Simulation summary

Y2ScSb3 [C2/m, monoclinic]
functional: r²SCAN+rVV10
imaginary dielectric function ε2 (interband only) at 3 eV: 12
imaginary dielectric function ε2 (interband only) at 5 eV: 9.2

Ag3SbO4 [P4_122, tetragonal], n-type conduction
functional: HSE06 with spin–orbit coupling
Seebeck coefficient at 900 K and a carrier concentration of 1e+18 cm⁻³: -496 μV/K
Seebeck coefficient at 900 K and a carrier concentration of 1e+19 cm⁻³: -308 μV/K
Seebeck coefficient at 900 K and a carrier concentration of 1e+20 cm⁻³: -133 μV/K

Pb3S2Br2 [C2/m, monoclinic]
functional: PET-OMAD-S (machine-learned potential)
formation enthalpy: -0.74 eV/atom

crystalline Ti3Mg on amorphous HfO2 with 2 O/nm² between them
functional: DFT (r2SCAN)
remark: a learned potential made the glass
workfunction of the detached gate metal: 3.838 eV
unrelaxed interfacial separation energy per unit area: 3.967 J/m²

Ba3CrO6 [Cmc2_1, orthorhombic], valence-band holes
functional: r²SCAN with spin–orbit coupling
remark: The undoped crystal's own electrons and holes change the coefficient by 10 μV/K or more up to 10¹⁸ per cm³ at 600 K and up to 10¹⁹ at 900 K, and the second set's often at heavier doping and lower temperature too. Those values hang on the gap, and on giving electrons and holes the same relaxation time. r2SCAN usually makes a gap too narrow. HSE06 gives these bands a gap of 1.86 eV
max. power factor/τ (T = 300 K): 10 ×10¹⁰ W/(m K² s)
max. power factor/τ (T = 600 K): 12 ×10¹⁰ W/(m K² s)
max. power factor/τ (T = 900 K): 13 ×10¹⁰ W/(m K² s)

Sr5N2Se2 [C2/m, monoclinic]
functional: hybrid DFT (HSE06)
ε_inf: 5.10
RI: 2.26
refractive index anisotropy (Δn): 0.042
R (below Eg): 0.149
clamped-ion polarisability: 32.3 Å³ per formula unit

Al2O3 [Pbcn], Ga on Al's site, in the growth that favours it most
functional: r²SCAN with HSE06 band edges
defect formation energy ΔHD,q (q = -1, EF = EV): 7.86 eV
defect formation energy ΔHD,q (q = -2, EF = EV): 14.98 eV

NiV2Te2O10 [P-1, triclinic], at 600 K
functional: r²SCAN+U
ω at 50% κph accumulation (100 nm grains): 73 cm^-1
ω at 90% κph accumulation (100 nm grains): 403 cm^-1